Computed values

At the r2SCAN+rVV10 level, orthorhombic Sr₂IrP (space group Amm2, no. 38) shows a resistivity times mean free path along worst axis of 158 ×10⁻¹⁶ Ω m². According to r2SCAN, Ce2Ir5B4 (space group Fmmm) has a resistivity times mean free path along worst axis of 38.7 ×10⁻¹⁶ Ω m² and a spin polarisation of current of -44 %. According to r2SCAN, monoclinic Sr₂Pd₂Si (space group C2/c, no. 15) has a resistivity times mean free path along worst axis of 50.0 ×10⁻¹⁶ Ω m². According to r2SCAN, hexagonal ErIrSn (space group P6̄2m, no. 189) has a resistivity times mean free path along worst axis of 25.5 ×10⁻¹⁶ Ω m². At the r2SCAN level, orthorhombic Ca₈In₂Si (space group Immm, no. 71) shows a resistivity times mean free path along worst axis of 104 ×10⁻¹⁶ Ω m² and a spin polarisation of current of 21 %. According to r2SCAN, orthorhombic Ni₈ZnSn₂ (space group Immm, no. 71) has a resistivity times mean free path along worst axis of 12.1 ×10⁻¹⁶ Ω m² and a spin polarisation of current of 48 %. At the r2SCAN level, tetragonal La₂CoPd₃As₄ (space group P4̄m2, no. 115) shows a resistivity times mean free path along worst axis of 94.3 ×10⁻¹⁶ Ω m². At the r2SCAN level, Zr3Ti2Rh3 (space group Immm) shows a resistivity times mean free path along worst axis of 26.8 ×10⁻¹⁶ Ω m² and a spin polarisation of current of 1 %. At the r2SCAN level, monoclinic Ti₂Pd₄Pt (space group C2/m, no. 12) shows a resistivity times mean free path along worst axis of 23.5 ×10⁻¹⁶ Ω m². At the r2SCAN level, monoclinic Ca₃Mg₂Sn₄ (space group C2/m, no. 12) shows a resistivity times mean free path along worst axis of 104 ×10⁻¹⁶ Ω m². According to r2SCAN+rVV10, orthorhombic MnAuSe₂ (space group Ibam, no. 72) has a resistivity times mean free path along worst axis of 490 ×10⁻¹⁶ Ω m². According to r2SCAN, Y2W2C3 (space group C2/m) has a resistivity times mean free path along worst axis of 32.6 ×10⁻¹⁶ Ω m². According to r2SCAN, tetragonal Pd₄B (space group I4₁/amd, no. 141) has a resistivity times mean free path along worst axis of 12.8 ×10⁻¹⁶ Ω m². According to r2SCAN, La6YMg (space group P4/mmm) has a resistivity times mean free path along worst axis of 28.3 ×10⁻¹⁶ Ω m². At the r2SCAN level, tetragonal Zr₂AgIn (space group I4/mmm, no. 139) shows a resistivity times mean free path along worst axis of 25.3 ×10⁻¹⁶ Ω m². At the r2SCAN level, Y2Sc3Sn4 (space group P21/c) shows a resistivity times mean free path along worst axis of 73.8 ×10⁻¹⁶ Ω m². According to r2SCAN, tetragonal Y₂ZnAl₂ (space group P4/mbm, no. 127) has a resistivity times mean free path along worst axis of 35.2 ×10⁻¹⁶ Ω m². According to r2SCAN+rVV10, rhombohedral Bi₁₀Se₃ (space group R3̄m, no. 166) has a resistivity times mean free path along worst axis of 243 ×10⁻¹⁶ Ω m². According to r2SCAN, orthorhombic YMgRhIn₃ (space group Pmma, no. 51) has a resistivity times mean free path along worst axis of 24.5 ×10⁻¹⁶ Ω m². According to r2SCAN, monoclinic NiRh₂Pt₆ (space group C2/m, no. 12) has a resistivity times mean free path along worst axis of 8.83 ×10⁻¹⁶ Ω m² and a spin polarisation of current of -8 %. At the r2SCAN level, ScCr2HfS6 (space group R3) shows a resistivity times mean free path along worst axis of 67.8 ×10⁻¹⁶ Ω m² and a spin polarisation of current of 100 %. At the r2SCAN level, tetragonal YTiIr₂Ga (space group I4̄m2, no. 119) shows a resistivity times mean free path along worst axis of 21.1 ×10⁻¹⁶ Ω m². At the r2SCAN level, orthorhombic SrIn₄Ga₂ (space group Cmmm, no. 65) shows a resistivity times mean free path along worst axis of 16.9 ×10⁻¹⁶ Ω m². At the r2SCAN level, hexagonal EuCoOS (space group P6₃mc, no. 186) shows a resistivity times mean free path along worst axis of 162 ×10⁻¹⁶ Ω m² and a spin polarisation of current of 100 %. According to r2SCAN, rhombohedral CaZr₂Ni₉ (space group R3̄m, no. 166) has a resistivity times mean free path along worst axis of 20.2 ×10⁻¹⁶ Ω m² and a spin polarisation of current of -6 %. At the r2SCAN level, orthorhombic SrCa₂Cu (space group Cmcm, no. 63) shows a resistivity times mean free path along worst axis of 24.5 ×10⁻¹⁶ Ω m². At the r2SCAN level, CaY (space group P-3m1) shows a resistivity times mean free path along worst axis of 46.3 ×10⁻¹⁶ Ω m² and a spin polarisation of current of -16 %. According to r2SCAN, rhombohedral PuAl₃ (space group R3̄m, no. 166) has a resistivity times mean free path along worst axis of 50.1 ×10⁻¹⁶ Ω m². At the r2SCAN level, orthorhombic Y₂Pd₃Pt₃ (space group Pmmm, no. 47) shows a resistivity times mean free path along worst axis of 17.8 ×10⁻¹⁶ Ω m². At the r2SCAN level, tetragonal Sc₃RuRh₂ (space group P4/mmm, no. 123) shows a resistivity times mean free path along worst axis of 13.6 ×10⁻¹⁶ Ω m². According to r2SCAN, ThRu3B2 (space group P6/mmm) has a resistivity times mean free path along worst axis of 15.2 ×10⁻¹⁶ Ω m². At the r2SCAN level, tetragonal SrRu₂Zn₂B (space group P4/mmm, no. 123) shows a resistivity times mean free path along worst axis of 18.6 ×10⁻¹⁶ Ω m² and a spin polarisation of current of -11 %.